Calculated properties

SnPb3C2Ge2 (Pmm2) by PBEsol => average volume per atom 23.9 A^3/atom
AgInGa4S4Se4 (P-42m) by HSE06 => calculated band gap 1.32 eV
lead chlorobromide (PbBrCl) (Cmmm) by PET-MAD-S 1.6 (machine-learned potential) (remark: without LO-TO splitting) => highest Γ-point phonon frequency 220 cm-1
TiTa2Mo6 (P-31m) by r2SCAN => 11 component of the elastic stiffness tensor in Voigt notation 363 GPa, 12 component of the elastic stiffness tensor in Voigt notation 166 GPa, 13 component of the elastic stiffness tensor in Voigt notation 190 GPa, 33 component of the elastic stiffness tensor in Voigt notation 311 GPa, 44 component of the elastic stiffness tensor in Voigt notation 103 GPa, 15 component of the elastic stiffness tensor in Voigt notation -17.9 GPa
HgZn4Te5 (R3m) by HSE06+D3 => calculated band gap 1.46 eV
MgSO4 (Pnma), interstitial Mg by r2SCAN with HSE06 band edges (remark: further charges may be stable) => (2+/0) transition level above the valence band 4.45 eV, (2+/0) transition level below the conduction band 3.39 eV
BiNiO(AsO4) (P-1), at 600 K by r2SCAN+U => κL 2.5 W/m·K, lattice contribution to thermal conductivity in the isotopically pure limit 2.5 W/m·K, phonon thermal conductivity for a grain size of 100 nm 1.9 W/m·K, lattice thermal diffusivity 0.86 mm²/s, ρc_v 2.91 MJ/(m³ K), heat-capacity-weighted mean anharmonic linewidth relative to frequency (%) 4.3
HfNiPdPt (Pmmm) by r2SCAN => unscreened Drude plasma energy 2.54 eV, minimum Drude plasma frequency over polarization directions 2.45 eV, onset of interband transitions 0.74 eV, percentage of solar radiation absorbed by an opaque slab 43 %, T_vis of a 10 nm film 10 %, spectral width of the hyperbolic regime 0.00 eV
PdU2S4 (1 2 1) (Fdd2), top layer S, then Pd2US, from the bulk band edges by r2SCAN => surface ionization potential (IP) 4.23 eV
HfNb2Mo8 (C2/m) by r2SCAN => average net Bader charge per Hf atom 1.14 e, average net Bader charge per Nb atom 0.52 e, average net Bader charge per Mo atom -0.27 e
CuAgAuZn3 (P21/m) by r2SCAN => closest Cu–Zn contact distance 2.53 Å, NN Zn–Zn separation 2.61 Å, closest Au–Zn contact distance 2.69 Å, closest Ag–Zn contact distance 2.70 Å
TiMo3 (Immm) by mBEEF => electronic density of states near the Fermi level (within about 0.2 eV) 0.636 states/eV per atom, ⟨vF⟩ 5.189 10⁵ m/s